DFT results

| Crystal | Space group | Theory | Result |
|---|---|---|---|
| Sr$_4$Cu$_2$Fe$_3$O$_8$Se$_2$ | No. 139 | r²SCAN | unit-cell volume (38 atoms) 550.2 Å³ |
| cubic MgO$_2$ | - | PET-OMAD-S (machine-learned potential) | volume of the unit cell 113.5 Å³; number of atoms in the cell 12 |
| BaRhAuP | P4/nmm | r²SCAN | volume of the unit cell (Z = 2) 180.8 Å³ |
| Zr$_4$Pt$_4$SnGeSi$_2$ | No. 6 | GGA-PBEsol | conventional cell volume 233.3 Å³; number of formula units Z 1; volume per atom 19.44 Å³ |